formula & space group & system & method & remark & result \\
\hline
ScSbO4 & I-4m2 & - & r²SCAN, harmonic & - & ω$_{upper}$/ω$_{lower}$ of the lowest phonon gap (r2SCAN, 1 if none) 1.03; zero-point energy (r2SCAN) 73.6 meV/atom; vibrational entropy S$_{vib}$ at 298 K (r2SCAN) 101.4 J/(mol K) \\
CuTi$_{2}$ & I4/mmm & - & PBEsol+DMFT & - & γ 3.939 mJ/(mol K²) \\
Pd$_{2}$Sr$_{3}$Sb$_{3}$ & Cmcm & - & r²SCAN+rVV10 & - & hull distance 13 meV/atom; E$_{coh}$ per atom 3.92 eV atom⁻¹; DOS at E$_{F}$ 0.28 per eV per atom; band value of the electronic specific heat coefficient 5.20 mJ/(mol K²); mass density 6.53 g/cm³; formation energy E$_{f}$ calculated with spin–orbit coupling (SOC) -1.030 eV atom⁻¹ \\
AlCu$_{6}$Ti$_{5}$ & Immm & biaxial ε$_{∥}$ = -0.8%, (010) plane & PBEsol+DMFT & - & γ 64.73 mJ/(mol K²) \\
Cu3Au-type Cu$_{3}$Pt & - & - & DFT-PBEsol & - & lowest q = 0 optical phonon frequency ν$_{opt}$ (minus sign if imaginary) 143.8 1/cm; mean linear thermal expansivity at room temperature 11.30 ×10⁻⁶ K⁻¹; overall Grueneisen parameter (T = 300 K) 2.095; molar heat capacity at constant pressure and 300 K 97.60 J/(mol K); S_298.15 134.96 J/(mol K) \\
ordered Ba$_{0.2}$Sr$_{0.8}$FeO$_{3}$ & P4/mmm & - & r²SCAN+U & - & constant-volume heat capacity (Cv, 50 K) 15.0 J/(mol K); constant-volume heat capacity (Cv, 100 K) 47.5 J/(mol K); constant-volume heat capacity (Cv, 200 K) 89.5 J/(mol K); constant-volume heat capacity (Cv, 298 K) 106.0 J/(mol K); constant-volume heat capacity (Cv, 600 K) 119.5 J/(mol K); constant-volume heat capacity (Cv, 1000 K) 123.0 J/(mol K) \\
MgCdTe2 & I-42d & - & r²SCAN+rVV10 & - & constant-volume heat capacity (Cv, 50 K) 45.2 J/(mol K); constant-volume heat capacity (Cv, 100 K) 72.8 J/(mol K); constant-volume heat capacity (Cv, 200 K) 90.8 J/(mol K); constant-volume heat capacity (Cv, 298 K) 95.6 J/(mol K); constant-volume heat capacity (Cv, 600 K) 98.8 J/(mol K); constant-volume heat capacity (Cv, 1000 K) 99.2 J/(mol K) \\
PtCr$_{3}$B$_{3}$ & Cmcm & - & DFT (r2SCAN) & - & hull distance 122 meV/atom; E$_{coh}$ per atom 5.25 eV atom⁻¹; DOS at E$_{F}$ 0.32 per eV per atom; band value of the electronic specific heat coefficient 5.32 mJ/(mol K²); mass density 8.90 g/cm³; formation energy E$_{f}$ calculated with spin–orbit coupling (SOC) -0.286 eV atom⁻¹ \\
CrCuRb$_{2}$S$_{4}$ & Fddd & - & r²SCAN+rVV10 & - & hull distance 19 meV/atom; E$_{coh}$ per atom 3.72 eV atom⁻¹; DOS at E$_{F}$ 0.49 per eV per atom; band value of the electronic specific heat coefficient 9.20 mJ/(mol K²); mass density 3.37 g/cm³ \\
Ni$_{2}$CoLu$_{3}$ & P4/mmm & - & PBEsol+DMFT & - & γ 15.024 mJ/(mol K²) \\
NiCrTa & Amm2 & - & DFT (r2SCAN) & - & hull distance 116 meV/atom; E$_{coh}$ per atom 5.44 eV atom⁻¹; DOS at E$_{F}$ 0.92 per eV per atom; band value of the electronic specific heat coefficient 6.48 mJ/(mol K²); mass density 12.03 g/cm³; formation energy E$_{f}$ calculated with spin–orbit coupling (SOC) -0.080 eV atom⁻¹ \\
amorphous Fe70B18P7Ta5 & - & - & DFT (r2SCAN) & a learned potential made the glass & phonon entropy at room temperature 2.99 k_B per atom; zero-point energy per atom 48.8 meV/atom \\